VTe2 [C2/m] / r2SCAN+rVV10 / Fermi-level DOS projected onto V 3d orbitals (per eV per V atom) 0.84 / Fermi-level DOS projected onto Te 5s orbitals (per eV per Te atom) 0.008 / Fermi-level DOS projected onto Te 5p orbitals (per eV per Te atom) 0.27
La5 Li5 N12 Si4 [P4̄b2], C_N center, Wyckoff position 4g (0.21, 0.71, 0) / r2SCAN with HSE06 band edges / zero-phonon line (ZPL) for electron capture at q = 0 2.01 eV / reorganisation energy λ for electron capture by a centre of charge 0 0.53 eV / mean phonon energy of the q → q − 1 electron-capture transition with q = 0 78 meV / lower bound on the Huang–Rhys factor S for electron capture in charge state 0 6.8 / luminescence peak if a centre of charge 0 captures an electron radiatively 1.48 eV
Al1 C1 Fe2 Pt1 [P4/mmm] / DFT (PBEsol) / crystallographic density D_x 9.919 g/cm3 / average nearest-neighbor distance 2.067 Å / cell parameter a 3.752 Å / c-axis length 4.112 Å / mean bond length between the Pt site and its 2 nearest neighbours 2.056 Å
F5 Te1 Tl1 [Pnma] / r2SCAN+rVV10 / effective mass of electrons along the crystallographic b axis 0.75 m₀ / m_e* along c 1.0 m₀ / m_e*[100] 18 m₀
Cu2 Hf1 Pd1 Sc2 Zn3 [Amm2] / r2SCAN meta-GGA / largest Sc–ligand distance in the first coordination shell 3.389 Å
Sr2In2O5 [C2/m] / r2SCAN meta-GGA / ε_inf 4.02 / ionic dielectric constant 9.97 / RI 2.00 / birefringence δ 0.033 / normal-incidence reflectivity from ε_∞ 0.112 / electronic polarizability volume 16.0 Å³ per formula unit
Am2 Li1 O6 Ru1 [P2₁/c] / r2SCAN meta-GGA / V_zz(Li) -0.138 ×10²¹ V/m² / Li-site field-gradient asymmetry parameter 0.48 / size of the Li NMR quadrupolar coupling C_Q 0.134 MHz / Li NQR frequency ν_NQR (highest line) 0.069 MHz / V_zz(Ru) -2.01 ×10²¹ V/m² / Ru-site field-gradient asymmetry parameter 0.96
ZnAu2F8 [P21/c] / r2SCAN meta-GGA / modulus of rigidity 15.7 GPa / elastic modulus 39.1 GPa / Poisson's ratio σ 0.25 / crystallographic density D_x 6.58 g/cm3 / bulk modulus (K) 24.3 GPa / universal anisotropy index A^U 1.4
MgSe₂(100) with a MgF₂(100) overlayer / r2SCAN+rVV10 / interfacial work of separation 0.712 J m-2 / shortest distance across the interface 2.04 Å / interface dipole potential -0.181 eV
Mo4CoP [I422] / PET-OMat-S (machine-learned potential) / lowest optical phonon frequency at Γ (imaginary shown as negative) 109.0 1/cm
Fe5 Ir6 Rh1 [Cmmm] / r2SCAN meta-GGA / Fermi-level DOS projected onto Fe 3d orbitals (per eV per Fe atom) 0.32 / Fermi-level DOS projected onto Rh 4d orbitals (per eV per Rh atom) 0.66 / Fermi-level DOS projected onto Ir 5d orbitals (per eV per Ir atom) 0.55
CaF2-type nickel disilicide, isolated P impurity / r2SCAN meta-GGA (remark: it replaces Si) / dissolution enthalpy under solute-saturated conditions 0.83 eV / volume change 2.0 Å³ per solute atom
Pt1 Rh5 Zr2 [Pbam] / r2SCAN meta-GGA / mean atomic volume 15 Å3/atom
Cs2 F6 K1 Lu1 [Fm3̄m] / r2SCAN shifted to the HSE06 gap / E_onset (direct absorption, α = 10/μm) 10.45 eV / optical absorption coefficient for vertical transitions at a wavelength of 589 nm 0.00 per μm / theoretical maximum power conversion efficiency of a 0.5 μm thick solar cell from direct absorption 0.0 %
Al4 Ti2 Zr1 [I4/mmm] / r2SCAN meta-GGA / net magnetic moment μ 0.0 μB per atom
MgAl₂C₂(0001)/cubic SrZrO₃(100) stack / r2SCAN+rVV10 with HSE06 band edges / valence band offset E_v(MgAl₂C₂) − E_v(SrZrO₃) 2.67 eV / conduction band offset E_c(MgAl₂C₂) − E_c(SrZrO₃) 0.351 eV
Cu2 Hg1 S1 Se3 Si1 [Cm] / r2SCAN meta-GGA (remark: signs depend on the cell's orientation) / piezoelectric coefficient e31 0.15 C/m² / piezoelectric coefficient e32 0.14 C/m² / piezoelectric coefficient e33 0.07 C/m² / piezoelectric coefficient e35 -0.02 C/m²
Bi1 O3 Sr1 [C2/c] / HSE06 + spin-orbit coupling / S_undoped(900 K) -318 μV K⁻¹
solid ethanol (C₂H₆O) [Pc] / r2SCAN+rVV10 / bulk elastic modulus 11 GPa
Ba2 Hg1 O6 Te1 [C2/m] / r2SCAN meta-GGA / calculated minimum direct band gap 1.68 eV / bandgap calculated with spin–orbit coupling (SOC) 1.32 eV
Nb1 Ru4 Zr5 [P4/mmm], 99Ru Mössbauer spectroscopy / r2SCAN meta-GGA / site-averaged isomer shift δ_IS (rel. to Ru metal) -0.04 mm/s
Ag₂SeO₄(001) contacted by YSb(100) / r2SCAN+rVV10 with HSE06 band edges (remark: this method failed a lab check: a barrier's change between two metals on one substrate) / E_c − E_F at the interface 0.194 eV / E_F − E_v at the interface 1.84 eV
Fe1 Mn1 Zr1 [Amm2] / PBEsol+DMFT at 600 K with a fixed double counting / DMFT magnetic-ion character of the band-edge states (lesser of the two edge values, 0 if there is no gap or a broad band defines it) 0.00 % / mean long-time local moment on manganese in dynamical mean-field theory 1.73 μ_B
(0001) Cu3 O19 Ta7 surface [P6₃/m], half a layer of O termination above O, from the bulk band edges / HSE06 hybrid DFT / E_vac − E_VBM 8.7 eV
Au3 Bi1 In1 [P2₁/m] / r2SCAN meta-GGA / mean Bader charge on gold atoms -0.48 e / mean Bader charge on indium atoms 0.78 e / mean Bader charge on bismuth atoms 0.66 e
Zn(0001)/AlF₃(101̄0) / r2SCAN+rVV10 (remark: this method failed a lab check: a work of adhesion's change between two substrates) / interfacial work of separation 0.17 J m-2 / work of adhesion (capped at twice the metal surface energy) 0.17 J m-2 / Young's contact angle 135 degrees
Nb2 Sn1 Ta1 [Ama2] / r2SCAN meta-GGA / bulk elastic modulus 178 GPa
CdZn5O6 [P3m1] / BLYP / calculated E_gap 0.4 eV
Ca3 Cu8 Zn1 [R3m] / r2SCAN meta-GGA / reflectance (λ = 450 nm) 52 % / reflectance (λ = 550 nm) 63 % / reflectance (λ = 633 nm) 65 % / reflectance (λ = 650 nm) 66 %
C3H12Ag2Br2N6S3 [P2/c] / r2SCAN + spin-orbit coupling / spin-splitting energy ΔE (VB) 0.00 meV / spin-splitting parameter α of the valence band 0.00 eV Å / spin splitting of the conduction band 0.00 meV / SOC-induced spin-splitting parameter α (conduction band) 0.00 eV Å
Cu12 Pd3 Pt1 [P4/mmm] / r2SCAN meta-GGA / first-neighbor distance r(Cu–Cu) 2.59 Å / Pd–Cu nearest-neighbor distance 2.60 Å / Pt–Cu nearest-neighbor distance 2.60 Å
Co5 Ni6 Pd1 [Cmmm] / r2SCAN meta-GGA / resistivity–mean free path product along the worst axis 9.68 ×10⁻¹⁶ Ω m² / spin polarization P of the electric current 76 %